- Mg1 N2 Si1 (space group Cm): SevenNet-l3i5+D3(BJ) (machine-learned potential) volume of the conventional unit cell (16 atoms) 170.4 Å³
- Pt1 Se1 Te1 (space group P3m1): PET-OMat-S (machine-learned potential) cell volume 70.52 Å³, number of atoms in the cell 3
- Cd1 S2 Se1 Zn2 (space group Imm2): PBEsol unit-cell volume (12 atoms) 262.3 Å³
- Ag1 In1 Mg2 O4 (space group I-42m): HISS volume of the conventional unit cell 218.7 Å³, number of atoms in the cell 16, volume per atom 13.67 Å³